Formula & Symmetry & System & observed & Method & Result \\
\hline
Sc4PS3 & Pm-3m & - & - & PBEsol & orientation-averaged linear thermal expansion coefficient αL(300 K) 11.17 10⁻⁶/K; Grüneisen coefficient at a temperature of 300 K 1.700; heat capacity at constant pressure (300 K) 183.12 J/(mol K); entropy S at T = 298.15 K 197.44 J/(mol K) \\
MoRu₄Ti₅ & P4/mmm, #123 & - & - & PBEsol+DMFT & electronic specific heat coefficient 14.07 mJ/(mol K²) \\
InAl2P2As & Imm2 & - & - & PBEsol & lowest optical phonon frequency at Γ (imaginary shown as negative) 77.17 cm⁻¹; orientation-averaged linear thermal expansion coefficient αL(300 K) 3.605 10⁻⁶/K; Grüneisen coefficient at a temperature of 300 K 0.511; heat capacity at constant pressure (300 K) 131.04 J/(mol K); entropy S at T = 298.15 K 162.84 J/(mol K) \\
ZrCo2SiC & Cmcm & - & - & r2SCAN & energy above the convex hull 46 meV atom⁻¹; E_coh 6.03 eV atom⁻¹; density of states at the Fermi level 0.29 per eV per atom; unrenormalised electronic heat capacity coefficient 3.40 mJ/(mol K²); ρ 6.88 g/cc \\
S₃ScU & Cmcm, #63 & - & - & r2SCAN & entropy of lattice vibrations at 50 K 14.5 J/(mol K); entropy of lattice vibrations at 100 K 46.0 J/(mol K); entropy of lattice vibrations at 200 K 106.0 J/(mol K); entropy of lattice vibrations at 298 K 149.5 J/(mol K); entropy of lattice vibrations at 600 K 232.5 J/(mol K); entropy of lattice vibrations at 1000 K 295.5 J/(mol K) \\
Au₄In₇Sr₃ & C2/m, #12 & - & - & r2SCAN & energy above the convex hull 12 meV atom⁻¹; E_coh 3.17 eV atom⁻¹; density of states at the Fermi level 0.41 per eV per atom; unrenormalised electronic heat capacity coefficient 13.4 mJ/(mol K²); ρ 8.81 g/cc; ΔHf (incl. SOC) -0.618 eV atom⁻¹ \\
CTaTi₃ & C2/m, #12 & - & - & r2SCAN & energy above the convex hull 100 meV atom⁻¹; E_coh 6.28 eV atom⁻¹; density of states at the Fermi level 1.02 per eV per atom; unrenormalised electronic heat capacity coefficient 12.05 mJ/(mol K²); ρ 7.39 g/cc; ΔHf (incl. SOC) -0.356 eV atom⁻¹ \\
As₂O₂Pu₃ & C2/m, #12 & - & - & r2SCAN & energy above the convex hull 1 meV atom⁻¹; E_coh 5.37 eV atom⁻¹; density of states at the Fermi level 0.75 per eV per atom; unrenormalised electronic heat capacity coefficient 12.39 mJ/(mol K²); ρ 10.73 g/cc; ΔHf (incl. SOC) -2.347 eV atom⁻¹ \\
BaCu₂Ga₄Pd & R3̄m, #166 & - & - & r2SCAN & energy above the convex hull 95 meV atom⁻¹; E_coh 3.51 eV atom⁻¹; density of states at the Fermi level 0.35 per eV per atom; unrenormalised electronic heat capacity coefficient 6.56 mJ/(mol K²); ρ 7.12 g/cc \\
AcO₂SeY & P4mm, #99 & - & - & r2SCAN & CV,m at 50 K 30.5 J/(mol K); CV,m at 100 K 63.0 J/(mol K); CV,m at 200 K 96.0 J/(mol K); CV,m at 298 K 109.0 J/(mol K); CV,m at 600 K 120.5 J/(mol K); CV,m at 1000 K 123.0 J/(mol K) \\
Ag₃Se₂TaTe₂ & Cmm2, #35 & - & - & r2SCAN+rVV10 & CV,m at 50 K 91.2 J/(mol K); CV,m at 100 K 150.4 J/(mol K); CV,m at 200 K 184.0 J/(mol K); CV,m at 298 K 192.0 J/(mol K); CV,m at 600 K 197.6 J/(mol K); CV,m at 1000 K 199.2 J/(mol K) \\
HgO₄Zn₃ & Pmn2₁, #31 & - & - & r2SCAN & entropy of lattice vibrations at 50 K 28.0 J/(mol K); entropy of lattice vibrations at 100 K 71.2 J/(mol K); entropy of lattice vibrations at 200 K 147.2 J/(mol K); entropy of lattice vibrations at 298 K 208.0 J/(mol K); entropy of lattice vibrations at 600 K 333.6 J/(mol K); entropy of lattice vibrations at 1000 K 432.0 J/(mol K) \\
CrGaIrTi & F4̄3m, #216 & - & - & r2SCAN & energy above the convex hull 96 meV atom⁻¹; E_coh 5.09 eV atom⁻¹; density of states at the Fermi level 0.61 per eV per atom; unrenormalised electronic heat capacity coefficient 5.72 mJ/(mol K²); ρ 10.64 g/cc; ΔHf (incl. SOC) -0.548 eV atom⁻¹ \\
Mn₃Pd₂Pt₃ & Cmmm, #65 & - & - & r2SCAN & energy above the convex hull 15 meV atom⁻¹; E_coh 4.94 eV atom⁻¹; density of states at the Fermi level 0.48 per eV per atom; unrenormalised electronic heat capacity coefficient 9.12 mJ/(mol K²); ρ 13.49 g/cc; ΔHf (incl. SOC) -0.558 eV atom⁻¹ \\
AuGa2 & Fm-3m & - & Sommerfeld coefficient 2.7 mJ/(mol K²) (CaF2 type, low-temperature calorimetry) & r2SCAN & superconducting energy gap 0.17 meV; relative spread of SC gap values 34 %; London penetration depth λL 32 nm; ξ 950 nm; Sommerfeld constant γ including the electron-phonon factor (1 + λ) 3.2 mJ/(K² mol of formula units); sum of the spin-up and spin-down DOS at the Fermi energy 0.29 per eV per atom \\
MnRb₂Te₂ & Ibam, #72 & - & - & r2SCAN+rVV10 & CV,m at 50 K 75.0 J/(mol K); CV,m at 100 K 105.5 J/(mol K); CV,m at 200 K 119.0 J/(mol K); CV,m at 298 K 122.0 J/(mol K); CV,m at 600 K 124.0 J/(mol K); CV,m at 1000 K 124.5 J/(mol K) \\
As₂₅Ga₂₇N₂ & R3m, #160 & - & - & r2SCAN & energy above the convex hull 63 meV atom⁻¹; E_coh 3.33 eV atom⁻¹; density of states at the Fermi level 0.003 per eV per atom; unrenormalised electronic heat capacity coefficient 0.32 mJ/(mol K²); ρ 5.36 g/cc \\
Mg2Pd5InSi2 & P4/mbm & - & - & r2SCAN & energy above the convex hull 60 meV atom⁻¹; E_coh 4.18 eV atom⁻¹; density of states at the Fermi level 0.32 per eV per atom; unrenormalised electronic heat capacity coefficient 7.5 mJ/(mol K²); ρ 7.68 g/cc \\
rhombohedral perovskite LAO (LaAlO3) & - & - & heat capacity 185.29 J/(mol K) for La2Al2O6 (298 K) & r2SCAN, harmonic, at constant volume & harmonic phonon specific heat Cph at 298 K using the r2SCAN functional 93.5 J/(mol K) \\
Hf₃N₄Sc & Cmmm, #65 & element: Sc & - & r2SCAN, harmonic, at constant volume & harmonic phonon specific heat Cph at 298 K using the r2SCAN functional 156.0 J/(mol K) \\
Ge₂Si₈TaW₄ & I4/mmm, #139 & - & - & r2SCAN & energy above the convex hull 55 meV atom⁻¹; E_coh 5.91 eV atom⁻¹; density of states at the Fermi level 0.15 per eV per atom; unrenormalised electronic heat capacity coefficient 5.2 mJ/(mol K²); ρ 10.23 g/cc; ΔHf (incl. SOC) -0.231 eV atom⁻¹ \\
Ni₄O₁₂P₃ & I4̄2d, #122 & - & - & r2SCAN+U, harmonic, at constant volume & harmonic isochoric heat capacity at 298 K from r2SCAN with a Hubbard U correction 317 J/(mol K) \\
(1 0 0) CoTa₅ surface & C2/m, #12 & film thickness 9.6 Å & - & PBEsol+DMFT & electronic specific heat coefficient 22.524 mJ/(mol K²) \\
PdRh₄Sc₅ & P4/mmm, #123 & - & - & PBEsol+DMFT & electronic specific heat coefficient 9.81 mJ/(mol K²) \\